Calculated properties

| Crystal | Symmetry | Functional | net magnetic moment μ [μB/atom] |
|---|---|---|---|
| zinc dichloride | R-3m | r2SCAN+rVV10 | 0.00 |
| LaBiSe3 | R3m | DFT (PBE) | 0.00 |
| LaFeMoO6 | P3 | r2SCAN+U | 0.00 |
| Ag2Zr5Se11 | C2/m | r2SCAN+rVV10 | 0.00 |
| Rb2BiO3 | C2 | r2SCAN meta-GGA | 0.00 |
| S3O4F6 | Cm | r2SCAN+D4 | 0.00 |
| Mg2RhPd | Pmma | r2SCAN meta-GGA | 0.00 |
| Ra3Au2 | R-3 | r2SCAN meta-GGA | 0.00 |
| Ac2Zr3O9 | Pmma | PBE0 | 0.00 |
| InOBr | Pmmn | optB86b-vdW | 0.00 |
| Rb2NbOCl5 | I4mm | r2SCAN meta-GGA | 0.00 |
| NaSrSb | Pnma | r2SCAN+rVV10 | 0.00 |
| BaBiO2I | Cmcm | r2SCAN meta-GGA | 0.00 |
| Li2FeSe2 | Ibam | r2SCAN+rVV10 | 0.00 |
| Ir2MnSb | I4/mmm | r2SCAN meta-GGA | 1.08 |
| Li3PO2S2 | P21/c | r2SCAN+rVV10 | 0.00 |